- CsAcS₂O₈ (No. 11): r²SCAN shifted to the HSE06 gap onset of direct absorption at 1 per μm 8.19 eV, calculated onset above band gap 0.64 eV, onset of direct absorption at 10 per μm 8.37 eV, direct absorption at 589 nm 0.00 per μm, efficiency of an ideal solar cell 0.5 μm thick by direct absorption 0.0 %